| formula | space group | case | functional | remark | result |
|---|---|---|---|---|---|
| baddeleyite-type HfO2 | - | defect pair of silicon on the hafnium site and an interstitial nitrogen atom (Si_{Hf}–N_{i}) | HSE06 | N_i can rearrange into a lower defect | binding energy of the complex for Si_{Hf}^{+} + N_{i}^{3+} + h⁺ → (Si_{Hf}–N_{i})^{5+} (positive = bound) 2.68 eV; binding energy of the complex for Si_{Hf}^{0} + N_{i}^{3+} → (Si_{Hf}–N_{i})^{3+} (positive = bound) 2.65 eV; binding energy of the complex for Si_{Hf}^{0} + N_{i}^{2+} → (Si_{Hf}–N_{i})^{2+} (positive = bound) 2.01 eV; binding energy of the complex for Si_{Hf}^{0} + N_{i}^{+} → (Si_{Hf}–N_{i})^{+} (positive = bound) 1.65 eV; binding energy of the complex for Si_{Hf}^{0} + N_{i}^{-} → (Si_{Hf}–N_{i})^{-} (positive = bound) 1.45 eV |
| ordered Hf0.5Zr0.5O2 | Pc, no. 7 | defect pair of aluminum on the zirconium site and silicon on the hafnium site (Al_{Zr}–Si_{Hf}), an ordered alloy | PBE0 | the host may rearrange around Al_Zr–Si_Hf(+2); the host may rearrange around Al_Zr(+1) | binding energy of the complex for Al_{Zr}^{+} + Si_{Hf}^{+} → (Al_{Zr}–Si_{Hf})^{2+} (positive = bound) 0.78 eV |
| β-Ga2O3 | - | defect pair of fluorine on the oxygen site and an oxygen-site vacancy (F_{O}–V_{O}) | r2SCAN | - | binding energy of the complex for F_{O}^{+} + V_{O}^{2+} → (F_{O}–V_{O})^{3+} (positive = bound) -0.65 eV; binding energy of the complex for F_{O}^{+} + V_{O}^{0} → (F_{O}–V_{O})^{+} (positive = bound) 0.33 eV |
| wurtzite AlN | P63mc | O on N's site next to S on N's site | PBE0 | - | binding energy of the complex for O_{N}^{+} + S_{N}^{+} → (O_{N}–S_{N})^{2+} (positive = bound) -0.46 eV; binding energy of the complex for O_{N}^{-} + S_{N}^{+} → (O_{N}–S_{N})^{0} (positive = bound) 1.23 eV |